First-principles data

DyLiSe$_{2}$ (R$\bar{3}$m, #166) / DFT (PBEsol) / unit cell volume (hexagonal axes, 12 atoms): 265.8 Å³
Al$_{3}$Ga$_{2}$In$_{3}$N$_{8}$ (P3m1, #156) / DFT (PBE) / unit cell volume: 205.8 Å³ / number of atoms in the cell: 16 / volume per atom: 12.86 Å³
Li3Al2 (R-3m) / r2SCAN meta-GGA / unit cell volume (hexagonal axes): 242.7 Å³ / number of formula units Z: 3
HAsTe$_{3}$ (R$\bar{3}$, #148) / DFT-LDA / unit cell volume (hexagonal axes): 690.7 Å³ / number of formula units Z: 6
Sr2CaTeO6 (Fm-3m) / r2SCAN meta-GGA / unit cell volume: 561.6 Å³ / number of formula units Z: 4
Ti$_{2}$HfBa$_{3}$O$_{9}$ (P4mm, #99) / r2SCAN+rVV10 / unit cell volume (15 atoms): 199.1 Å³
HfSnO4 (Pmmn) / MACE-MPA-0 (machine-learned potential) / unit cell volume (Z = 2): 137.7 Å³
Ir4Cd4AlB (C2/m) / PET-OMAD-S (machine-learned potential) / unit cell volume: 325.5 Å³ / number of formula units Z: 2
Mn$_{3}$NbTiHf (I4/mmm, #139) / PET-OMat-S (machine-learned potential) / unit cell volume: 348.2 Å³ / number of atoms in the cell: 24
Cu$_{2}$BaO$_{2}$ (I4$_{1}$/amd, #141) / PBEsol+U / unit cell volume: 318.0 Å³ / number of atoms in the cell: 20 / volume per atom: 15.90 Å³
LaZnKH$_{6}$ (P3m1, #156) / r2SCAN+D3(BJ)-ATM / unit cell volume (Z = 1): 99.24 Å³
α-Li$_{3}$N / MACE-MPA-0 (machine-learned potential) / unit cell volume (Z = 1): 43.74 Å³
MgLi2SiSeS3 (Cm) / PET-OMat-S (machine-learned potential) / unit cell volume: 338.6 Å³ / number of atoms in the cell: 16
Ga$_{2}$InP$_{2}$As (Cm, #8) / DFT (PBEsol) / unit cell volume: 271.0 Å³ / number of formula units Z: 2
SnAs (R3m) / rVV10 / unit cell volume (hexagonal axes, 12 atoms): 363.1 Å³
KTl5S3 (Cm) / r2SCAN+rVV10 / unit cell volume: 528.8 Å³ / number of atoms in the cell: 18
CaCO$_{3}$·5H$_{2}$O (Cc, #9) / r2SCAN+rVV10 / unit cell volume: 711.2 Å³ / number of atoms in the cell: 80 / volume per atom: 8.890 Å³
Cu$_{3}$AlCo$_{6}$W$_{2}$ (I4mm, #107) / HSE12s (remark: doubtful: the cell isn't fully relaxed) / unit cell volume (24 atoms): 315.1 Å³
Zr4Ni3AuPb4 (P-43m) / r2SCAN meta-GGA / unit cell volume: 249.7 Å³ / number of formula units Z: 1
SrCaFe2O4 (I4/mmm) / DFT (PBEsol) / unit cell volume: 194.2 Å³ / number of formula units Z: 2 / volume per atom: 12.14 Å³
Au$_{3}$AgNi$_{2}$Cr$_{2}$ (Fmmm, #69) / HSE06 hybrid DFT (remark: doubtful) / unit cell volume: 511.7 Å³ / number of formula units Z: 4
RbNaMg2P2 (P4mm) / PET-MAD-S 1.6+D3(BJ) (machine-learned potential) / unit cell volume: 145.9 Å³ / number of atoms in the cell: 6
CuZnLa$_{2}$ (Amm2, #38) / DFT (PBEsol) / unit cell volume (Z = 2): 194.6 Å³ / volume per atom: 24.33 Å³
TiZr$_{3}$Se$_{8}$ (Pmm2, #25) / r2SCAN meta-GGA / unit cell volume: 330.8 Å³ / number of atoms in the cell: 12
Sr$_{5}$SSe$_{4}$ (I4/mmm, #139) / MACE-MPA-0 (machine-learned potential) / unit cell volume (20 atoms): 612.0 Å³
Bi$_{2}$NiNb$_{4}$ (I4/mcm, #140) / r2SCAN meta-GGA / unit cell volume (28 atoms): 556.6 Å³
CdTa3B8 (P6/mmm) / SevenNet-0 (machine-learned potential) / unit cell volume (Z = 1): 113.8 Å³
WHfMn$_{2}$O$_{8}$ (Cmmm, #65) / HSE06 hybrid DFT (remark: not the ground state) / unit cell volume: 276.6 Å³ / number of formula units Z: 2
CdInYEr (F$\bar{4}$3m, #216) / PET-OMat-S (machine-learned potential) / unit cell volume (16 atoms): 416.7 Å³
Mg$_{2}$AsI (P6$_{3}$mc, #186) / r2SCAN meta-GGA / unit cell volume (16 atoms): 432.2 Å³
ScInN$_{2}$ (Pna2$_{1}$, #33) / PET-OMAD-S (machine-learned potential) / unit cell volume (16 atoms): 236.6 Å³
Zn$_{2}$ZrTi (P4/mmm, #123) / MS1 / unit cell volume: 66.97 Å³ / number of formula units Z: 1